Calculated properties

phonons at Γ and the response to a field (r²SCAN) predicts that wurtzite cadmium(II) sulfide has a static dielectric constant used in AMSET of 8.9 and an effective polar optical phonon energy of 36 meV.

r²SCAN+U predicts that triclinic RbPuO₃(SeO₃) in P1, triclinic has a mean atomic volume of 19.7 Å³ per atom.

HSE06 gives tetragonal MgPtIn in I4mm, tetragonal (remark: doubtful: it includes the strain energy of another functional's geometry) an enthalpy of formation of -0.65 eV per atom.

r²SCAN+rVV10 predicts that C10H12BrNO3 in P21 has a B0 of 13 GPa.

r²SCAN+rVV10 predicts that monoclinic BiSb₃Te₆ in Cm, monoclinic has a Te 5s orbital occupancy per atom of 1.9, an occupied Te 5s band centre relative to the VBM of -11.26 eV, a Te 5p orbital occupancy per atom of 4.3 and an occupied Te 5p band centre relative to the VBM of -2.76 eV.

r²SCAN predicts that SrPd2Al in Pmmn has a mean atomic volume of 22.1 Å³ per atom.

HSE06 gives the (011) surface plane of orthorhombic CuInTeS in I2₁2₁2₁, orthorhombic (terminated by a half-occupied layer of S, with Cu beneath, from the bulk band edges) a valence band maximum below the vacuum level of 5.49 eV.

r²SCAN+rVV10 predicts that orthorhombic BiInS in Pnma, orthorhombic has a calculated minimum direct energy gap of 1.08 eV and a calculated Eg^SOC of 0.46 eV.